First-principles data

| formula | symmetry | method | distance to the convex hull [meV/atom] | cohesive energy [eV/atom] | ρ_calc [g/cc] | formation energy per atom including spin-orbit coupling [eV/atom] |
|---|---|---|---|---|---|---|
| sodium lead indium chloride NaPbInCl6 | P-31c | r2SCAN+rVV10 | 27 | 3.23 | 3.82 | -1.552 |